DFT results

ScHfFeNi (P4mm) by r2SCAN meta-GGA -> Ni quadrupolar coupling magnitude 1.88 MHz, highest Ni NQR frequency 1.02 MHz
SnPdEr (Pnma, no. 62) by r2SCAN meta-GGA -> occupation n_5d per Er atom 2.0, centre of gravity of the occupied Er 5d states with respect to the Fermi energy -2.46 eV, occupation n_4d per Pd atom 9.3, centre of gravity of the occupied Pd 4d states with respect to the Fermi energy -3.45 eV, occupation n_5s per Sn atom 1.3, centre of gravity of the occupied Sn 5s states with respect to the Fermi energy -7.92 eV
AlN(101̄0)/NaI(100) stack by r²SCAN+rVV10 -> work of separation W_sep 0.43 J m⁻², smallest cross-interface atomic separation 2.47 angstrom, interface dipole 0.64 eV
MgLiFrPo₂ (I4̄m2, no. 119) by HSE06 hybrid DFT -> theoretical direct band gap 2.12 eV, theoretical E_gap with SO coupling 1.30 eV, theoretical smallest same-k valence-to-conduction gap with SOC 1.30 eV
Hf₂GaKO₆ (Cmcm, no. 63) by r²SCAN+rVV10 -> atomic volume 14.6 Å3/atom
K₃Sb₇O₉S₃ (P6₃, no. 173) by r2SCAN meta-GGA -> energy above the convex hull 3 meV atom⁻¹, cohesive energy (E_coh) 3.83 eV/atom, ρ 3.94 g/cc, ΔEf with SOC -1.330 eV/atom
Mg(0001) on MgO(001) (rock salt structure) by r²SCAN+rVV10 with HSE06 band edges -> Schottky barrier to the conduction band 2.84 eV
TcKRbCl₆ (P3̄1c, no. 163) by r²SCAN+rVV10 -> average spin moment per Tc atom including induced moments 3 Bohr magnetons
LiSr3Be3(BO3)3F4 (R3m) by r2SCAN meta-GGA -> average partial charge on lithium by Bader partitioning 0.92 e, average partial charge on strontium by Bader partitioning 1.70 e, average partial charge on beryllium by Bader partitioning 1.76 e, average partial charge on boron by Bader partitioning 2.41 e, average partial charge on oxygen by Bader partitioning -1.66 e, average partial charge on fluorine by Bader partitioning -0.89 e
LaZnAl2Si (I4mm) by r2SCAN meta-GGA -> energy of the highest-frequency phonon mode 41 meV
BiPd₄InSb₂ (Cm, no. 8), Imm2 ordering by PBEsol+DMFT -> largest local d moment surviving at long times in the paramagnet 0.016 Bohr magnetons, largest instantaneous d-shell magnetic moment 0.711 Bohr magnetons, m*/m_band 1.014
Si2N2O (Cmc21), Sn migration by the interstitial mechanism, orthorhombic, charge +2 by r2SCAN meta-GGA -> Em along [0 0 1] 0.96 eV
BaLa2Te4 (Cmcm) by r²SCAN+rVV10 -> K/G 2.43, longitudinal speed of sound 3.30 km/s, vt 1.70 km/s, average sound velocity 1.90 km/s, Debye temperature θD 167 K, minimum lattice contribution to the thermal conductivity 0.32 W/m·K
V2MnIr2Ru (I4mm) by DFT (PBEsol) -> ρ 13.21 g/cc, average distance from each atom to its closest neighbor 2.560 angstrom, unit cell dimension a 4.323 angstrom, unit cell dimension c 17.28 angstrom, mean bond length at the Ru site for 14-fold coordination 2.773 angstrom, mean bond length at the Ir site for 14-fold coordination 2.768 angstrom
RuLa₂ (Pnma, no. 62) by r2SCAN meta-GGA -> average partial charge on lanthanum by Bader partitioning 0.97 e, average partial charge on ruthenium by Bader partitioning -1.94 e
SnSr₂Ge₂ (Cmmm, no. 65) by r2SCAN meta-GGA -> theoretical electronic band gap 0.00 eV
Al₄PtNi₃ (R3, no. 146) by r2SCAN meta-GGA -> N(EF) 0.23 per eV per atom
Mg₂BO₃F (Pnma, no. 62), 300 K by r2SCAN meta-GGA -> 50% thermal conductivity accumulation frequency at 100 nm grain size 145 cm⁻¹, 90% thermal conductivity accumulation frequency at 100 nm grain size 291 cm⁻¹
MnCu3 (Pm-3m) by r2SCAN meta-GGA -> CIE 1976 lightness 77, a* -2, CIE 1976 b* coordinate -9, C* (CIELAB color) 9
CdBaSbF (P4/nmm, no. 129) by HSE06 with spin–orbit coupling -> thermoelectric power of the undoped crystal at 600 K -231 μV K⁻¹, thermoelectric power of the undoped crystal at 900 K -174 μV K⁻¹
Zr5Al3S (P63/mcm) by r2SCAN meta-GGA -> magnetic moment per atom 0.03 Bohr magnetons per atom
AuHf/a-Al₂O₃ interface by r2SCAN meta-GGA (remark: a learned potential made the glass) -> separated-electrode WF 3.84 eV, rigid work of separation 2.37 J m⁻²
Li₂Rb₂GeO₄ (P1̄, no. 2) by r2SCAN meta-GGA -> root-mean-square displacement of germanium atoms along a at 298 K 0.081 angstrom, Ge rms displacement from equilibrium along b, ⟨u_b²⟩^(1/2), at 298 K 0.087 angstrom, root-mean-square displacement of germanium along the c axis at 298 K 0.092 angstrom, root-mean-square displacement of oxygen atoms along a at 298 K 0.107 angstrom, O rms displacement from equilibrium along b, ⟨u_b²⟩^(1/2), at 298 K 0.117 angstrom, root-mean-square displacement of oxygen along the c axis at 298 K 0.116 angstrom
PrKTe₂ (R3̄m, no. 166) by r²SCAN+rVV10 -> incompressibility 30 GPa